CdCl2-type FeCl2 by DFT-r2SCAN -> cell volume (hexagonal axes) 201.5 Å³, number of formula units Z 3